Calculated properties

## AlN, Ge-on-Al substitution paired with a B-on-Al substitution (Ge_Al–B_Al)
DFT-HSE06 results
metastable charge-state transition level (+/0) referenced to the VBM: 4.89 eV
metastable charge-state transition level (+/0) under the CBM: 0.71 eV
metastable charge-state transition level (0/−) referenced to the VBM: 4.06 eV
metastable charge-state transition level (0/−) under the CBM: 1.54 eV